Simulation summary

According to PBEsol, GdSiO (space group C2/m) has a cell volume V of 208.2 Å³ and a number of atoms in the cell of 12.
According to PBE, Zr3Co5Al3 (space group P3m1) has a unit cell volume (11 atoms) of 162.8 Å³.
At the PET-OMat-S (machine-learned potential) level, NbMoCSi (space group P3m1) shows a volume of the unit cell of 53.07 Å³, a number of atoms in the cell of 4 and a volume per atom of 13.27 Å³.
According to r2SCAN, defect stannite ZnIn2Se4 (space group I-42m) has a unit-cell volume (14 atoms) of 385.9 Å³.
According to PBEsol, Zn2CuAs2O8 (space group P-1) has a volume of the unit cell (Z = 1) of 156.5 Å³.
According to PBE+U, Os2EuC2 (space group Fddd) has a conventional cell volume of 579.2 Å³ and a number of atoms in the cell of 40.
According to r2SCANh, LuCd2TaO6 (space group R-3) has a conventional cell volume (hexagonal axes, 30 atoms) of 384.0 Å³ and a volume per atom of 12.80 Å³.
According to HSE06+D3(BJ), Zr2TaTe6 (space group P-3m1) has a unit cell volume of 236.2 Å³ and a number of atoms in the cell of 9.
According to r2SCAN, CuAg2F6 (space group P2_1/c) has a unit cell volume (18 atoms) of 257.2 Å³ and a volume per atom of 14.29 Å³.
According to r2SCAN, ZnCdOS (space group P4/nmm) has a volume of the unit cell of 132.3 Å³ and a number of formula units Z of 2.
According to r2SCAN, K2Pb2Ti2O7 (space group P-3) has a volume of the conventional unit cell of 244.5 Å³ and a number of atoms in the cell of 13.
According to r2SCAN+rVV10, VCuAgCsTe4 (space group Ama2) has a unit-cell volume (Z = 4) of 1038 Å³.
According to MACE-MPA-0 (machine-learned potential), MnCdS2 (space group P3m1) has a cell volume V of 195.6 Å³, a number of formula units Z of 2 and a volume per atom of 24.45 Å³.
At the MACE-MPA-0 (machine-learned potential) level, Al2NbScSb2 (space group Pm) shows a unit cell volume of 120.2 Å³ and a number of formula units Z of 1.
According to MACE-MPA-0 (machine-learned potential), Cr3Co4Zn (space group R-3m) has a unit cell volume (hexagonal axes, 24 atoms) of 281.0 Å³.
According to vdW-DF3-opt2, bixbyite lanthanum oxide has a cell volume (Z = 16) of 1457 Å³.
According to PBE+U, Zn2MnRb3F9 (space group P6_3/mmc) has a unit cell volume of 475.5 Å³, a number of formula units Z of 2 and a volume per atom of 15.85 Å³.
According to PBEsol, Zn3IrHf4 (space group Pmmm) has a cell volume V (8 atoms) of 137.9 Å³.
At the r2SCAN level, RhCo2Li (space group P3m1) shows a volume of the conventional unit cell of 480.0 Å³, a number of atoms in the cell of 40 and a volume per atom of 12.00 Å³.
At the PBEsol level, AlGaInN3 (space group P3m1) shows a unit cell volume of 74.31 Å³ and a number of formula units Z of 1.
At the r2SCAN+rVV10 level, KVO3·H2O (space group P1) shows a volume of the unit cell of 97.04 Å³ and a number of formula units Z of 1.
At the PBE level, wurtzite GaN (space group P63mc) shows a unit-cell volume (Z = 2) of 47.06 Å³.
At the r2SCAN level, SrW5Ge3 (space group P-3m1) shows a volume of the unit cell of 1393 Å³, a number of formula units Z of 8 and a volume per atom of 19.35 Å³.
According to PBEsol, nickel germanide (space group P2_13) has a unit cell volume of 101.2 Å³, a number of atoms in the cell of 8 and a volume per atom of 12.65 Å³.
According to MACE-MPA-0 (machine-learned potential), CuPt-ordered GaInP2 (space group R3m) has a unit cell volume (hexagonal axes, 12 atoms) of 286.6 Å³ and a volume per atom of 23.88 Å³.
At the SevenNet-0 (machine-learned potential) level, Zn2Ni4Y2La (space group C2/m) shows a unit-cell volume of 331.5 Å³ and a number of atoms in the cell of 18.
According to r2SCAN, Ti6Sb2S (space group P-62m) has a cell volume of 154.0 Å³ and a number of atoms in the cell of 9.
According to r2SCAN+U, Al3VO6 (space group P-1) has a unit cell volume of 197.2 Å³ and a number of formula units Z of 2.
At the vdW-DF3-opt2 level, Zn3Ti (space group P4/mmm) shows a volume of the unit cell (Z = 1) of 57.35 Å³.
According to r2SCAN, K2Zn3Sn2Sb6 (space group I-4) has a conventional cell volume (Z = 4) of 1586 Å³.
According to mBEEF, antimony (space group I4/mmm) has a unit cell volume (2 atoms) of 51.88 Å³.
At the r2SCAN+rVV10 level, Mg5Se3S2 (space group C2/m) shows a unit-cell volume of 383.0 Å³ and a number of formula units Z of 2.